Calculated properties

At the DFT (PBEsol) level, tetragonal K$_{2}$O$_{4}$PbPd [#119] shows a cell volume of 237.1 Å³ and a number of formula units Z of 2.
According to hybrid DFT (HSE06), monoclinic CdHgMg$_{2}$Se$_{4}$ [#6] has a conventional cell volume of 233.9 Å³, a number of formula units Z of 1 and a volume per atom of 29.23 Å³.
According to DFT (LDA), trigonal AlIn$_{5}$N$_{6}$ [#156] has a unit cell volume (Z = 1) of 171.4 Å³.
According to DFT (PBEsol), tetragonal P$_{4}$SY$_{5}$ [#87] has a cell volume V of 433.8 Å³, a number of formula units Z of 2 and a volume per atom of 21.69 Å³.
At the PET-MAD-S 1.6 (machine-learned potential) level, Cu8Sb [I4/mmm] shows a cell volume of 229.7 Å³ and a number of atoms in the cell of 18.
According to hybrid DFT (HSE06), orthorhombic Br$_{2}$Cl$_{2}$Cs$_{2}$Pt [#25] has a unit cell volume (Z = 1) of 287.6 Å³ and a volume per atom of 41.09 Å³.
At the PET-OMAD-S (machine-learned potential) level, orthorhombic Pd$_{2}$V [#71] shows a volume of the conventional unit cell of 83.06 Å³ and a number of atoms in the cell of 6.
At the DFT (r2SCAN) level, trigonal ordered Sc$_{0.5}$In$_{0.5}$N [#156] shows a cell volume of 59.62 Å³ and a number of atoms in the cell of 4.
At the DFT (r2SCAN) level, CoZn [Pm-3m] shows a unit-cell volume (Z = 1) of 24.40 Å³.
At the HISS level, Al3Ga2As5 [Imm2] shows a cell volume V (20 atoms) of 451.5 Å³.
According to PET-OMat-S (machine-learned potential), rhombohedral MgS$_{3}$TeZn$_{3}$ [#160] has a unit-cell volume (hexagonal axes) of 555.1 Å³, a number of formula units Z of 3 and a volume per atom of 23.13 Å³.
According to LAK, Rb2AgVS4 [Fddd] has a conventional cell volume of 1851 Å³ and a number of formula units Z of 8.
According to DFT (r2SCAN), tetragonal Pt$_{2}$ScSrZn [#119] has a cell volume of 211.9 Å³, a number of atoms in the cell of 10 and a volume per atom of 21.19 Å³.
At the DFT (r2SCAN) level, BaCaZn2Ge2 [P-3m1] shows a cell volume of 146.3 Å³ and a number of formula units Z of 1.
According to DFT (r2SCAN), orthorhombic GeIrPr [#62] has a unit cell volume of 241.9 Å³ and a number of formula units Z of 4.
According to DFT (r2SCAN), chalcopyrite cadmium germanium arsenide has a unit cell volume (16 atoms) of 404.9 Å³ and a volume per atom of 25.31 Å³.
At the revTPSS level, O3-NaO$_{2}$Sc shows a unit cell volume (hexagonal axes, Z = 3) of 141.7 Å³.
At the PET-OMAD-S+D3(BJ) (machine-learned potential) level, antifluorite lithium telluride [#225] shows a unit-cell volume (Z = 4) of 249.5 Å³.
According to HSEsol, BeHg2Zn2Se5 [I-4m2] has a unit cell volume (20 atoms) of 466.3 Å³ and a volume per atom of 23.31 Å³.
At the MEAM (force field) level, D03 Fe$_{3}$Ni shows a cell volume V of 186.6 Å³, a number of formula units Z of 4 and a volume per atom of 11.66 Å³.
According to DFT (r2SCAN), Ag4PbP10 [R3m] has a unit-cell volume (hexagonal axes) of 955.4 Å³ and a number of formula units Z of 3.
At the DFT (r2SCAN) level, TlCr5Se8 [C2/m] shows a cell volume (Z = 2) of 608.7 Å³.
According to r2SCAN+rVV10, rhombohedral ordered ScSe$_{0.8}$S$_{0.2}$ [#166] has a unit cell volume (hexagonal axes, 30 atoms) of 588.0 Å³.
At the r2SCAN+rVV10 level, Ir3Te8 [R-3] shows a unit cell volume (hexagonal axes, 33 atoms) of 807.5 Å³.
According to DFT (PBE), SrPbTi2O6 [P4/mmm] has a volume of the unit cell (Z = 1) of 123.7 Å³.
According to PET-OMat-S (machine-learned potential), InGaAl4N2As4 [C2/m] has a volume of the unit cell of 378.5 Å³ and a number of atoms in the cell of 24.
According to DFT (LDA), CaY2Te3 [P-3m1] has a cell volume of 169.3 Å³ and a number of formula units Z of 1.
According to GFN1-xTB (tight binding), cubic bismuth monotelluride [#225] has a cell volume (8 atoms) of 244.5 Å³.
According to HISS, Na2O [P42/mnm] has a conventional cell volume of 96.72 Å³ and a number of atoms in the cell of 6.
At the GFN1-xTB (tight binding) level, tetragonal Ge$_{6}$Si$_{5}$Ta [#115] shows a unit cell volume of 274.2 Å³ and a number of formula units Z of 1.
According to DFT (r2SCAN), tetragonal CdCu$_{2}$ [#139] has a cell volume V (6 atoms) of 86.08 Å³.
According to DFT (r2SCAN), trigonal Cl$_{6}$Mg$_{2}$Zn [#162] has a conventional cell volume of 206.5 Å³ and a number of atoms in the cell of 9.